Computed values

| formula | space group | theory | remark | magnetic moment [μB per formula unit] |
|---|---|---|---|---|
| rhombohedral F6 Pd1 Sn1 | R-3 | r2SCAN | - | 0.00 |
| tetragonal Cd1 F8 Li1 W1 | I-4 | r²SCAN+U | - | 1.00 |
| TiV3O8 | C222 | AM05 | another spin order may be lower | 2.96 |
| tetragonal Mn1 Ni3 | I4/mmm | r2SCAN | - | 5.65 |
| EuBe2(BO3)2 | Fddd | r2SCAN | - | 7.00 |
| trigonal Mn2 S1 Te1 | P3m1 | PW91 | not the ground state | 9.57 |
| orthorhombic Ba1 Cu1 Sc1 Se3 | Cmcm | r²SCAN+rVV10 | - | 0.00 |
| Sr2MnMoO6 | I4/m | HSE06 | doubtful; other calculations of this phase find no net moment | 1.34 |
| monoclinic Cr1 F11 Tl1 V2 | C2/m | r2SCAN | another spin order may be lower | 1.98 |
| CaPd2Sn | Fm-3m | PBE | - | 0.00 |
| orthorhombic Co3 Mn1 P2 | Pmn21 | r2SCAN | - | 0.00 |
| BaYMn2O5 | P4/mmm | r2SCAN | - | 0.00 |